First-principles data

| Formula | Space group | Theory | Energy above the convex hull [meV per atom] | Cohesive energy of the solid [eV per atom] | DOS at EF [per eV per atom] | Bare Sommerfeld coefficient [mJ/(mol K²)] | Mass density [g/cc] | E_form (SOC) [eV per atom] |
|---|---|---|---|---|---|---|---|---|
| TiTaMo | Cmcm | r2SCAN | 28 | 6.19 | 0.99 | 7.02 | 10.75 | -0.109 |
| Ba2InSn2 | C2/m | r2SCAN | 34 | 3.32 | 0.17 | 1.95 | 5.78 | -0.729 |